Co2Pd (I4/mmm) by r²SCAN with spin–orbit coupling -> orbital moments (spins along c, Co) 0.086 μB, orbital moments (spins along a, Co) 0.073 μB, orbital moments (spins along a, Pd) 0.028 μB
VFeCo (#107) by r²SCAN with spin–orbit coupling -> orbital moments (spins along c, V) -0.017 μB, orbital moments (spins along c, Co) 0.058 μB, orbital moments (spins along a, V) -0.023 μB, orbital moments (spins along a, Co) 0.059 μB
ScVSn (#129) by r²SCAN with spin–orbit coupling -> orbital moments (spins along c, V) -0.030 μB, orbital moments (spins along a, V) -0.029 μB
VRuRhAl (#216) by r²SCAN with spin–orbit coupling -> orbital moments (spins along a, Ru) 0.015 μB, orbital moments (spins along a, Rh) -0.012 μB